Computed values

| Compound | Symmetry | Functional | Result |
|---|---|---|---|
| ZrTiAg | P4/mmm, no. 123 | r²SCAN-L | cell volume V (6 atoms) 115.9 Å³ |
| LiCuGa<sub>2</sub>Se<sub>4</sub> | I-42m, no. 121 | HSE | unit cell volume 360.4 Å³; number of formula units Z 2 |
| palladosilicide (Pd<sub>2</sub>Si) | - | vdW-DF-cx | conventional cell volume (Z = 3) 126.1 Å³ |
| Sc<sub>3</sub>BTe | Pm-3m, no. 221 | r²SCAN+rVV10 | unit cell volume (Z = 1) 98.85 Å³; volume per atom 19.77 Å³ |
| Fe<sub>3</sub>GeTe<sub>2</sub> | P6<sub>3</sub>/mmc, no. 194 | rVV10 | cell volume (Z = 2) 238.5 Å³ |
| TiVC<sub>2</sub> | P4/mmm, no. 123 | PET-OMat-S (machine-learned potential) | conventional cell volume 38.20 Å³; number of formula units Z 1; volume per atom 9.551 Å³ |
| tetragonal lanthanum lutetium antimonide La₃LuSb₂ | No. 115 | r²SCAN | cell volume (6 atoms) 193.5 Å³ |
| Sn<sub>3</sub>SiO<sub>8</sub> | R-3, no. 148 | SevenNet-0 (machine-learned potential) | unit cell volume (hexagonal axes) 377.2 Å³; number of formula units Z 3 |
| CsAu(NH<sub>3</sub>) | C2/c, no. 15 | r²SCAN | volume of the unit cell (Z = 8) 865.0 Å³ |
| TiNbCN | Pmma, no. 51 | r²SCAN | unit-cell volume 83.32 Å³; number of atoms in the cell 8; volume per atom 10.41 Å³ |
| BaMgPd<sub>2</sub>Zn<sub>2</sub> | P-3m1, no. 164 | WC | unit-cell volume (Z = 1) 125.5 Å³ |
| TiNb<sub>2</sub> | Cmcm, no. 63 | GGA-PBEsol | cell volume 205.1 Å³; number of atoms in the cell 12 |
| Bi2MnO4 | P4/ncc | r²SCAN+U | conventional cell volume (Z = 4) 453.6 Å³ |
| Ag | - | vdW-DF-C09 | volume of the conventional unit cell (4 atoms) 67.18 Å³ |
| rock-salt AlAs | Fm-3m | PET-MAD-S 1.6 (machine-learned potential) | unit cell volume 146.5 Å³; number of atoms in the cell 8 |
| AlGaTeSe | P3m1, no. 156 | DFT-LDA | conventional cell volume (8 atoms) 211.1 Å³ |